## monoclinic LiNi2Ga3O7 (lithium nickel gallium oxide) in C2/m
r2SCAN+U results
volumetric mass density: 5.03 g/cm^3
energy relative to the most stable decomposition products: 636 meV per atom
DOS at the Fermi level: 0.03 per eV per atom

## cotunnite-type CaF2
DFT (r2SCAN) results
ε_∞ (isotropic average): 2.330
zero-frequency electronic refractive index (directional average): 1.526
measured: CaF2 (Fm-3m): refractive index = 1.41 (at 4000 nm); CaF2 (fluorite, Fm-3m): electronic permittivity = 2.045

## trigonal GaIn7Se4S4 in P3m1, uniaxial strain ε = -1.5% along [0001]
rev-vdW-DF2 results
calculated E_g: 0.34 eV

## NaSc2PS2 in P-3m1
r2SCAN+rVV10 results
largest principal effective mass of holes: 7.66 mₑ
energy separation to the next band at the valence band maximum: 0.00 eV
minimum splitting between the top two valence bands near the VBM: 0.00 eV
energy separation between the VBM and the opposite-spin valence band edge: 0.00 eV

## Ca3Ni8Pt in R-3m
DFT (r2SCAN) results
volume dependence of the magnetic moment, ∂ln m/∂ln V: 1.29
bulk modulus: 122 GPa

## CsNaTiSe3 in Cmcm
r2SCAN+rVV10 results
nearest-neighbour bond length d(Ti–Se): 2.31 Å
nearest-neighbour bond length d(Na–Se): 2.79 Å
nearest-neighbour bond length d(Cs–Se): 3.57 Å

## rhombohedral Pb2AsS in R-3m
r2SCAN+rVV10 results
volumetric mass density: 8.36 g/cm^3
energy relative to the most stable decomposition products: 121 meV per atom
cohesive energy (E_coh): 3.34 eV atom⁻¹
DOS at the Fermi level: 0.69 per eV per atom

## orthorhombic Nb-Sn compound Nb6Sn5 in Immm
DFT (r2SCAN) results
DOS at E_F: 0.50 per eV per atom

## triclinic RuMgLa2Sr2O8 in P-1, (012)-oriented surface, terminated by 2.5 O (out of 4 O) over Sr2La2MgRuO4 and, on the other side, terminated by 1.5 O (out of 4 O) over Sr2La2MgRuO4
DFT (r2SCAN) results
γ_avg: 1.18 J m-2
tensile surface stress averaged over both faces and all in-plane directions: 0.6 N/m

## triclinic GaMg15Si15BAs32 in P1
r2SCANh results
calculated E_g: 1.83 eV

## triclinic C24H32FeN8O4 in P-1
r2SCAN+rVV10 results
electron effective mass m* (in-plane): 2.9 mₑ
conduction-band density-of-states effective mass: 9.8 mₑ
conduction-band effective DOS at 300 K: 7.7e+20 per cm³
ΔE to next CB (same spin): 0.00 eV
hole DOS mass m_dh: 11 mₑ
N_v at 300 K: 8.9e+20 per cm³

## monoclinic K3PO4·7H2O in P21
DFT (r2SCAN) results
energy above the ground-state hull: 0.0 meV per atom
cohesive energy (E_coh): 3.85 eV atom⁻¹
volumetric mass density: 1.93 g/cm^3

## TaSi2(10-10) [P6422]/IrP3(110) [Im-3] interface
r2SCAN+rVV10 results
minimum distance across the interface d_min: 2.28 Å
interfacial dipole shift: -1.13 eV

## tetragonal In-Sn compound InSn3 in P-4m2
DFT (r2SCAN) results
cell volume per atom: 35.4 Å³ per atom

## tetragonal Fe2CoPtN (iron cobalt platinum nitride) in P4/mmm
DFT (r2SCAN) results
average interband ε₂ between 800 and 2500 nm: 31

## rhombohedral Zr2BiS (zirconium bismuth sulfide) in R3m
DFT (r2SCAN) results
lightness (L*): 79
redness (a*): -1
b* value: 5
CIELAB chroma C*: 5